Sr2ZrGeO6 (Fm-3m) by DFT-r2SCAN -> average Bader charge of Sr 1.63 e, average Bader charge of Zr 2.62 e, average Bader charge of Ge 2.57 e, average Bader charge of O -1.41 e
2H-tungsten diselenide, Ge-on-Se substitution (Ge_Se) by DFT-HSE06 -> acceptor ionization energy (0/−) 0.59 eV, E_CBM - E(0/−) 0.93 eV, E(−/2−) - E_VBM 1.23 eV, E_CBM - E(−/2−) 0.29 eV
AcRePO (P4/nmm) by DFT-r2SCAN -> spectral reflectance R(λ) at 450 nm 19 %, spectral reflectance R(λ) at 550 nm 39 %, spectral reflectance R(λ) at 633 nm 27 %, spectral reflectance R(λ) at 650 nm 26 %
Mg4RuIrSi2 (P-6m2) by DFT-r2SCAN -> ε″ (interband, 3 eV) 9.1, ε″ (interband, 5 eV) 9.4
Ca2GeO4 (Fddd) by DFT-PBEsol -> v_t (polycrystal) 3.400 km/s, Debye temperature from elastic constants 471.8 K
Sc2Te1.875S1.125 (Fddd), random mixed crystal by r2SCAN+rVV10 -> average volume per atom 26.3 Å3/atom
yttrium sesquitelluride (R-3) by r2SCAN+rVV10 -> in-plane (ab) hole effective mass 0.34 mₑ, hole eff. mass (c direction) 1.1 mₑ
beryllium phosphide (P6_3/mmc) by r2SCAN+D4 -> wavenumber of the lowest-lying optical phonon at the Brillouin zone centre (negative if imaginary) -280.8 cm^-1, direction-averaged optical dielectric constant 9.351, n_avg (long-wavelength limit, mean over directions) 3.058, linear birefringence (e-ray index minus o-ray index) 0.283
Cu2CdSi0.875Ge0.125S4 (Pmn2_1), random mixed crystal by DFT-r2SCAN -> ΔE_f -0.63 eV/atom
Ti2V (Cmcm) by HSEsol+SOC -> average volume per atom 15.3 Å3/atom
CsGeBr2F (Cm) by r2SCAN+rVV10 -> ⟨V_Bader⟩(Cs) 39.5 Å3, ⟨V_Bader⟩(Ge) 19.0 Å3, ⟨V_Bader⟩(Br) 39.1 Å3, ⟨V_Bader⟩(F) 19.3 Å3
Al6WO12 (R-3), at 2 GPa by MACE-MPA-0 (machine-learned potential) -> average volume per atom 9.3 Å3/atom
In3Ga2N5 (I-4m2) by DFT-r2SCAN -> incompressibility 159 GPa
SrBiO3 (P2_1/c), Sr 3d core electrons, reference: strontium, in space group 225 by DFT-r2SCAN -> binding energy below the valence band edge 132.13 eV, BE shift -2.07 eV, initial-state core-level shift -3.52 eV, core-level shift due to final-state effects 1.46 eV
Na2ScBr5 (Cmcm) by DFT-HSE06 -> calculated minimum direct band gap 4.21 eV, calculated fundamental gap including spin–orbit effects 4.09 eV
Ba2LaNbO6 (C2/m) by r2SCANh -> ΔE_f -3.31 eV/atom
Cs2UF6 (Immm) by r2SCAN+U -> electron effective mass m* 40.00 mₑ
CoRu3 (P-6m2), double counting: fixed, bands: pbesol, kelvin: 600 by PBEsol+DMFT at 600 K with a fixed double counting -> spectral weight on magnetic ions normalised to the total at the poorer edge of the DMFT energy gap, assigned 0 if there is no gap or a broad band sets it 0.00 %
tricadmium silicate (P4/nmm) by DFT-r2SCAN -> rms vibrational amplitude of cadmium along a single axis at T = 298 K 0.095 angstrom, rms vibrational amplitude of silicon along a single axis at T = 298 K 0.068 angstrom, rms vibrational amplitude of oxygen along a single axis at T = 298 K 0.092 angstrom
HgMnCl6 (R-3m) by r2SCAN+U+rVV10 -> ab-plane effective electron mass 4.0 mₑ, electron effective mass along c 21 mₑ
C20H32O6 (C2) by r2SCAN+rVV10 -> hole effective mass at 2° from the a axis 5.6 mₑ, valence-band hole effective mass at an angle of 2° to the reciprocal axis c* 21 mₑ, m*_h,b 32 mₑ
Sr2VO4Cl (Pbcm) by DFT-HSE06 -> calculated band gap E_g 5.30 eV
Heusler Pd2MnSb (Fm-3m) by DFT-r2SCAN (remark: has imaginary modes) -> most imaginary phonon frequency -14 cm^-1, largest phonon frequency in the Brillouin zone 178 cm^-1
ordered Mg0.5Cd0.5Te (C2/m) by DFT-PBEsol -> density of states N(E) averaged over approximately E_F ± 0.4 eV 0.332 states/eV per atom